compound; symmetry; functional; result
vacancy-ordered double perovskite cesium titanium(IV) chloride; -; PET-OMat-S (machine-learned potential); volume of the unit cell (Z = 4) 1184 Å³
orthorhombic ScGa3O6; Pna21, orthorhombic; r2SCAN; "cell volume V 430.0 Å³; number of atoms in the cell 40"
trigonal Sr3Au2Zn2As4; P-3m1, trigonal; r2SCAN; "volume of the unit cell 264.1 Å³; number of atoms in the cell 11"
hexagonal RbZnP; P-6m2, hexagonal; r2SCAN+rVV10; "unit cell volume 76.89 Å³; number of formula units Z 1; volume per atom 25.63 Å³"
tetragonal Pd5AgP; P4/mmm, tetragonal; r2SCAN; unit cell volume (7 atoms) 107.3 Å³
Fe4CoPtNi2; P4/mmm; PBE; "unit cell volume 98.11 Å³; number of atoms in the cell 8"
rhombohedral Ga2NAs; R3m, rhombohedral; r2SCAN; volume of the conventional unit cell (hexagonal axes, Z = 3) 201.4 Å³
orthorhombic InSb3S6; Cmc21, orthorhombic; r2SCAN+D3(BJ); volume of the conventional unit cell (Z = 4) 1044 Å³
monoclinic indium(II) sulfide; C2/m, monoclinic; PBE+D3(BJ); volume of the conventional unit cell (Z = 4) 183.9 Å³
CaAl9HfO15(BO3); P63/m; r2SCAN; "unit-cell volume 555.6 Å³; number of formula units Z 2; volume per atom 9.260 Å³"
monoclinic LiAg2BiNiO5; C2/m, monoclinic; r2SCAN+U; "unit cell volume 534.0 Å³; number of formula units Z 4"
orthorhombic Ga2P2HCl; Pmn21, orthorhombic; r2SCAN+rVV10; cell volume (Z = 2) 236.4 Å³